Computed values

Calculations on MoF3 in C2/m with rVV10 yield a unit cell volume of 192.8 Å³ and a number of formula units Z of 4.
Calculations on N6 Nb5 Zr1 in P-6m2, hexagonal with MACE-MPA-0 (machine-learned potential) yield a unit cell volume (12 atoms) of 132.6 Å³.
With PBE+D3(BJ), we obtain for Mo2 Re1 S8 W1 in P3m1, trigonal a unit-cell volume of 206.4 Å³ and a number of formula units Z of 1.
With DFT-r2SCAN, we obtain for thortveitite-type In2Si2O7 a cell volume (Z = 2) of 263.7 Å³.
With r2SCAN+rVV10, we obtain for S6 Sb3 V1 in P2_1/m, monoclinic a unit cell volume (Z = 4) of 959.6 Å³.
Calculations on Mg3IrO6 in R3 with DFT-r2SCAN yield a cell volume (hexagonal axes, 30 atoms) of 313.2 Å³.
With PET-OMAD-S (machine-learned potential), we obtain for InGa4Sb5 in Imm2 a volume of the unit cell (20 atoms) of 593.2 Å³.
With DFT-r2SCAN, we obtain for shandite-type Ni3Sn2S2 in R-3m, rhombohedral a unit cell volume (hexagonal axes, Z = 3) of 342.1 Å³.